{"formula": "Po2Bi2S", "sg": "R-3m", "xc": "PET-MAD-S 1.6+D3(BJ) (machine-learned potential)", "conventional cell volume (hexagonal axes, Z = 3) [Å³]": 482.6, "volume per atom [Å³]": 32.17}